A substitutional O impurity at the Te site in RuAsTe (P21/c, #14) was studied in r2SCAN with HSE06 band edges (remark: further charges may be stable), where its no. of unpaired electrons for defect charge +2 equals 0.00, its no. of unpaired electrons for defect charge 0 equals 0.00 and its no. of unpaired electrons for defect charge -1 equals 1.
Interstitial B in 4H-SiC (P63mc) was studied in r2SCAN with HSE06 band edges (remark: further charges may be stable), where its no. of unpaired electrons for defect charge +3 equals 0.00, its no. of unpaired electrons for defect charge +2 equals 1 and its no. of unpaired electrons for defect charge +1 equals 0.00.
O on the Se site in Tb3ONSe2 (C2/m, #12) (lattice site 4i, frac. coords [0.21, 0, 0.15]) was studied in r2SCAN with HSE06 band edges, where its no. of unpaired electrons for defect charge +1 equals 1 and its no. of unpaired electrons for defect charge 0 equals 0.00.
An Y self-interstitial in YAgSe2 (P212121, #19) was studied in r2SCAN with HSE06 band edges (remark: further charges may be stable; From another starting structure this defect rearranged the whole cell, so a lower form exists, its energies are upper limits, and its levels may be wrong), where its no. of unpaired electrons for defect charge +3 equals 0.00, its no. of unpaired electrons for defect charge +2 equals 1, its no. of unpaired electrons for defect charge +1 equals 0.00 and its no. of unpaired electrons for defect charge 0 equals 1.
Within r2SCAN with HSE06 band edges, a substitutional Li impurity at the Sr site in strontium metagermanate (SrGeO3) (P-1, #2) (lattice site 2i, frac. coords [0.42, 0.84, 0.99]) (remark: further charges may be stable) is found to have a no. of unpaired electrons for defect charge 0 of 1 and a no. of unpaired electrons for defect charge -1 of 0.00.
Within r2SCAN with HSE06 band edges, a substitutional Nb impurity at the Mo site in beta-hafnium molybdate (C2/c, #15) (remark: further charges may be stable) is found to have a no. of unpaired electrons for defect charge +2 of 1, a no. of unpaired electrons for defect charge +1 of 0.00 and a no. of unpaired electrons for defect charge -1 of 0.00.
Within r2SCAN with HSE06 band edges, Cu on Mg's site in rock-salt MgSe (Fm-3m) (remark: further charges may be stable) is found to have a no. of unpaired electrons for defect charge 0 of 1 and a no. of unpaired electrons for defect charge -1 of 0.00.
Within r2SCAN+rVV10 with HSE06 band edges, Sn on the S site in 2H-tin(IV) sulfide (P-3m1, #164) (remark: further charges may be stable) is found to have a no. of unpaired electrons for defect charge +4 of 0.00, a no. of unpaired electrons for defect charge +2 of 0.00, a no. of unpaired electrons for defect charge 0 of 0.00, a no. of unpaired electrons for defect charge -1 of 1 and a no. of unpaired electrons for defect charge -2 of 0.00.
A substitutional W impurity at the Nb site in AgNb3O8 (Ibam, #72) (8j site at (0.24, 0.23, 0)) was studied in r2SCAN with HSE06 band edges, where its no. of unpaired electrons for defect charge +1 equals 0.00 and its no. of unpaired electrons for defect charge 0 equals 1.
A substitutional Ta impurity at the Pb site in lead zirconate titanate 50/50 (Pb2ZrTiO6) (R3m, #160) (Wyck. 3a, frac. coords. 0 0 0) was studied in r2SCAN with HSE06 band edges (remark: further charges may be stable), where its no. of unpaired electrons for defect charge +3 equals 0.00, its no. of unpaired electrons for defect charge +2 equals 1 and its no. of unpaired electrons for defect charge +1 equals 0.00.
Within r2SCAN with HSE06 band edges, a substitutional Mg impurity at the La site in Ruddlesden–Popper BaLa2In2O7 (remark: further charges may be stable) is found to have a no. of unpaired electrons for defect charge 0 of 1 and a no. of unpaired electrons for defect charge -1 of 0.00.
Within r2SCAN with HSE06 band edges, an O-site vacancy in BaIn2O4 (P21/c, #14) (Wyckoff 4e, x = 0.09, y = 0.69, z = 0.45) is found to have a no. of unpaired electrons for defect charge +2 of 0.00, a no. of unpaired electrons for defect charge +1 of 1 and a no. of unpaired electrons for defect charge 0 of 0.00.
Within r2SCAN+rVV10 with HSE06 band edges, S on Cl's site in RbCdCl3 (Pnma) (site 4c at 0.47 0.25 0.1) is found to have a no. of unpaired electrons for defect charge +3 of 0.00, a no. of unpaired electrons for defect charge +1 of 0.00, a no. of unpaired electrons for defect charge 0 of 1 and a no. of unpaired electrons for defect charge -1 of 0.00.
Br on S's site in PtP2S6 (C2) (site 4c at 0.24 -0.0 0.76) was studied in r2SCAN+rVV10 with HSE06 band edges, where its no. of unpaired electrons for defect charge +1 equals 0.00, its no. of unpaired electrons for defect charge 0 equals 1 and its no. of unpaired electrons for defect charge -1 equals 0.00.
O on the S site in Na2Ba2UO2S4 (P-1, #2) (lattice site 2i, frac. coords [0.1, 0.2, 0.62]) was studied in r2SCAN with HSE06 band edges, where its no. of unpaired electrons for defect charge +1 equals 1 and its no. of unpaired electrons for defect charge 0 equals 0.00.
Within r2SCAN+rVV10 with HSE06 band edges, Si on Al's site in Sr2TbAlSe5 (Cmc21) is found to have a no. of unpaired electrons for defect charge +1 of 0.00, a no. of unpaired electrons for defect charge 0 of 1 and a no. of unpaired electrons for defect charge -1 of 0.00.
Within r2SCAN with HSE06 band edges, interstitial Cu in rhodium sesquioxide(II) is found to have a no. of unpaired electrons for defect charge +3 of 2.
Within r2SCAN with HSE06 band edges, interstitial H in post-perovskite MgGeO3 (Cmcm) (remark: further charges may be stable) is found to have a no. of unpaired electrons for defect charge +1 of 0.00 and a no. of unpaired electrons for defect charge 0 of 1.
Within r2SCAN with HSE06 band edges, a Te-site vacancy in Sc6TeO12 (R-3, #148) (remark: further charges may be stable) is found to have a no. of unpaired electrons for defect charge -2 of 0.00, a no. of unpaired electrons for defect charge -5 of 1 and a no. of unpaired electrons for defect charge -6 of 0.00.
An O self-interstitial in scandium orthoniobate (ScNbO4) (Pnc2, #30) was studied in r2SCAN with HSE06 band edges, where its no. of unpaired electrons for defect charge +3 equals 1, its no. of unpaired electrons for defect charge +2 equals 0.00, its no. of unpaired electrons for defect charge 0 equals 0.00 and its no. of unpaired electrons for defect charge -2 equals 0.00.
A substitutional Ni impurity at the Al site in BaSr2AlO4F (I4/mcm, #140) was studied in r2SCAN with HSE06 band edges, where its no. of unpaired electrons for defect charge +1 equals 2, its no. of unpaired electrons for defect charge 0 equals 3, its no. of unpaired electrons for defect charge -1 equals 2, its no. of unpaired electrons for defect charge -2 equals 1 and its no. of unpaired electrons for defect charge -3 equals 0.00.
Sb vacancy in Ba2MgBiSb (Cmc21) was studied in r2SCAN+rVV10 with HSE06 band edges (remark: further charges may be stable), where its no. of unpaired electrons for defect charge +2 equals 1 and its no. of unpaired electrons for defect charge +1 equals 0.00.
Within r2SCAN with HSE06 band edges, a substitutional Hf impurity at the Ta site in lithium hexafluorotantalate (LiTaF6) (R-3, #148) (remark: further charges may be stable) is found to have a no. of unpaired electrons for defect charge 0 of 1 and a no. of unpaired electrons for defect charge -1 of 0.00.
A substitutional La impurity at the Hg site in Mg2HgS3 (Fdd2, #43) was studied in r2SCAN with HSE06 band edges, where its no. of unpaired electrons for defect charge +1 equals 0.00, its no. of unpaired electrons for defect charge 0 equals 1 and its no. of unpaired electrons for defect charge -1 equals 0.00.
Nb vacancy in ZnZrNb2O8 (P2) (site 1d at 0.5 0.89 0.5) was studied in r2SCAN with HSE06 band edges (remark: further charges may be stable), where its no. of unpaired electrons for defect charge +3 equals 0.00, its no. of unpaired electrons for defect charge +2 equals 1, its no. of unpaired electrons for defect charge +1 equals 0.00, its no. of unpaired electrons for defect charge 0 equals 1, its no. of unpaired electrons for defect charge -1 equals 2 and its no. of unpaired electrons for defect charge -5 equals 0.00.
Within r2SCAN+rVV10 with HSE06 band edges, a substitutional Al impurity at the Si site in CsSmSiS4 (P212121, #19) is found to have a no. of unpaired electrons for defect charge +1 of 0.00, a no. of unpaired electrons for defect charge 0 of 1 and a no. of unpaired electrons for defect charge -1 of 0.00.
Mo on the Y site in Y2Mo4O15 (P21/c, #14) was studied in r2SCAN with HSE06 band edges (remark: further charges may be stable), where its no. of unpaired electrons for defect charge +3 equals 0.00, its no. of unpaired electrons for defect charge +2 equals 1, its no. of unpaired electrons for defect charge +1 equals 2, its no. of unpaired electrons for defect charge 0 equals 3 and its no. of unpaired electrons for defect charge -1 equals 2.
Within r2SCAN+rVV10 with HSE06 band edges, a substitutional Br impurity at the S site in NbS4 (C2/c, #15) (8f (0.01, 0.15, 0.02)) (remark: further charges may be stable) is found to have a no. of unpaired electrons for defect charge 0 of 1 and a no. of unpaired electrons for defect charge -1 of 0.00.
Within r2SCAN with HSE06 band edges, interstitial H in CdPdF6 (R-3) is found to have a no. of unpaired electrons for defect charge +1 of 0.00, a no. of unpaired electrons for defect charge 0 of 1 and a no. of unpaired electrons for defect charge -1 of 2.
Ti on Y's site in YF3 (P63/m) was studied in r2SCAN with HSE06 band edges (remark: further charges may be stable), where its no. of unpaired electrons for defect charge +1 equals 0.00, its no. of unpaired electrons for defect charge 0 equals 1, its no. of unpaired electrons for defect charge -1 equals 2 and its no. of unpaired electrons for defect charge -3 equals 2.
Within r2SCAN with HSE06 band edges, a substitutional O impurity at the P site in CdGa4P4S (R3m, #160) (Wyck. 3a, frac. coords. 0 0 0.05) is found to have a no. of unpaired electrons for defect charge +1 of 0.00, a no. of unpaired electrons for defect charge 0 of 1 and a no. of unpaired electrons for defect charge -1 of 0.00.
Within r2SCAN with HSE06 band edges, Mg on La's site in La6WO12 (R-3) is found to have a no. of unpaired electrons for defect charge +2 of 1, a no. of unpaired electrons for defect charge +1 of 0.00 and a no. of unpaired electrons for defect charge -1 of 0.00.